formula; space group; functional; result
Sn2TeSe; Pmc21; rev-vdW-DF2; "unit cell volume 239.7 Å³; number of atoms in the cell 8"
CH4N2S; P-421m; r2SCAN+D3(BJ); "unit cell volume 196.9 Å³; number of formula units Z 2"